- C$_{30}$H$_{24}$CuN$_6$O$_{10}$S$_2$ [P-1]: r2SCAN+rVV10 shifted to the HSE06 gap long-wavelength refractive index 1.83, high-frequency relative permittivity 3.34, n(589 nm) 1.91, static electronic birefringence 0.316, optical birefringence at 589 nm 0.394, absorption threshold for vertical transitions at α = 1 μm⁻¹ 3.87 eV
- LaNiIO$_6$ [P312]: r2SCAN shifted to the HSE06 gap long-wavelength refractive index 1.91, high-frequency relative permittivity 3.66, n(589 nm) 1.95, static electronic birefringence 0.039, optical birefringence at 589 nm 0.046, ν$_d$ 37
- SrReN$_3$ [C2/c]: r2SCAN shifted to the HSE06 gap long-wavelength refractive index 2.46, high-frequency relative permittivity 6.03, n(589 nm) 2.65, static electronic birefringence 0.153, optical birefringence at 589 nm 0.234, ν$_d$ 8.3
- Ag$_5$In$_2$F$_{12}$ [C2/m]: r2SCAN shifted to the HSE06 gap long-wavelength refractive index 1.81, high-frequency relative permittivity 3.28, n(589 nm) 2.01, static electronic birefringence 0.182, optical birefringence at 589 nm 0.632, absorption threshold for vertical transitions at α = 1 μm⁻¹ 1.73 eV